Simulation summary

r2SCAN run on Zr2PdGa3 in P63/mmc finished: volume of the unit cell (12 atoms) = 203.6 Å³
r2SCAN run on CaMo6S8 in R-3 finished: volume of the unit cell (hexagonal axes, 45 atoms) = 841.1 Å³
LDA run on kamiokite (Fe2Mo3O8) finished: volume of the unit cell = 270.9 Å³, number of atoms in the cell = 26, volume per atom = 10.42 Å³
SevenNet-l3i5+D3(BJ) (machine-learned potential) run on CsKSb2O4 in C2 (remark: doubtful: it relaxed to a cell whose proportions differ from the given one's by over 8%) finished: volume of the unit cell = 351.1 Å³, number of formula units Z = 2
PBE run on Fe2GeSi in P21, monoclinic finished: volume of the unit cell (8 atoms) = 95.34 Å³
r2SCAN run on Mn3O4 in I41/amd, tetragonal finished: volume of the unit cell = 306.6 Å³, number of atoms in the cell = 28
PBEsol run on 2H-CuGaO2 finished: volume of the unit cell (Z = 2) = 87.53 Å³
r²SCAN+SOC run on ScIrAg6 in Fm-3m finished: volume of the unit cell (32 atoms) = 548.7 Å³
PBEsol run on ZrRuCo4 in F-43m, cubic finished: volume of the unit cell (24 atoms) = 298.7 Å³, volume per atom = 12.45 Å³
r²SCAN+rVV10 run on Rh5Pt in P4/mmm, tetragonal finished: volume of the unit cell = 83.03 Å³, number of formula units Z = 1
HSEsol run on Ti2W2N3 in I4/mmm finished: volume of the unit cell = 144.5 Å³, number of formula units Z = 2
MACE-MPA-0 (machine-learned potential) run on Y8O5N in C222, orthorhombic finished: volume of the unit cell (28 atoms) = 465.4 Å³
PET-OMat-S (machine-learned potential) run on ScPd2Ag in P4/mmm, tetragonal finished: volume of the unit cell (Z = 1) = 66.71 Å³
PBE run on FeB-type YPt finished: volume of the unit cell (8 atoms) = 178.9 Å³
r2SCAN run on ZnS in P63/mmc, hexagonal finished: volume of the unit cell = 65.65 Å³, number of formula units Z = 2, volume per atom = 16.41 Å³
PET-MAD-S 1.6 (machine-learned potential) run on VRuPtPd in Pmmm, orthorhombic finished: volume of the unit cell = 56.14 Å³, number of formula units Z = 1
HSE06 run on Ta8In in I4/mmm finished: volume of the unit cell = 332.7 Å³, number of formula units Z = 2
r2SCAN run on CoAs in Pnma finished: volume of the unit cell = 105.7 Å³, number of atoms in the cell = 8
r2SCAN run on MgCuGa5 in P4/mmm finished: volume of the unit cell = 119.4 Å³, number of atoms in the cell = 7, volume per atom = 17.05 Å³
SevenNet-l3i5 (machine-learned potential) run on MnRuGe in P63/mmc, hexagonal finished: volume of the unit cell (6 atoms) = 81.60 Å³
r²SCAN+rVV10 run on (H3O)Ge2HBr2 in R3m, rhombohedral finished: volume of the unit cell (hexagonal axes, 27 atoms) = 483.8 Å³
r2SCAN run on AlNb3O6 in P-1, triclinic finished: volume of the unit cell (Z = 2) = 254.4 Å³, volume per atom = 12.72 Å³
MACE-MPA-0 (machine-learned potential) run on β-PbO2 in P42/mnm finished: volume of the unit cell (Z = 2) = 89.19 Å³
GFN1-xTB (tight binding) run on NbTiS4 in P-6m2, hexagonal finished: volume of the unit cell = 98.51 Å³, number of formula units Z = 1
PBEsol run on Ti2Ru3Al in P4/mmm, tetragonal finished: volume of the unit cell = 82.92 Å³, number of atoms in the cell = 6, volume per atom = 13.82 Å³
SG4 run on Cu3Sb in P63/mmc, hexagonal finished: volume of the unit cell (Z = 2) = 113.9 Å³, volume per atom = 14.24 Å³
MACE-MPA-0 (machine-learned potential) run on K2Na2PbO4 in C2/m, monoclinic finished: volume of the unit cell = 318.6 Å³, number of atoms in the cell = 18
MACE-MPA-0 (machine-learned potential) run on Zn2TiGeO6 in R3 finished: volume of the unit cell (hexagonal axes) = 308.2 Å³, number of atoms in the cell = 30
BLYP run on TlAgSe2 in P-31m, trigonal finished: volume of the unit cell = 867.1 Å³, number of formula units Z = 6
r²SCAN+rVV10 run on MgBeCl4 in I-4, tetragonal finished: volume of the unit cell (Z = 2) = 281.6 Å³
r2SCAN run on Sr2Rh3IrGe4 in P-4m2, tetragonal finished: volume of the unit cell (10 atoms) = 190.7 Å³
PBEsol run on CdHgSe2 in R3m, rhombohedral finished: volume of the unit cell (hexagonal axes) = 683.6 Å³, number of formula units Z = 6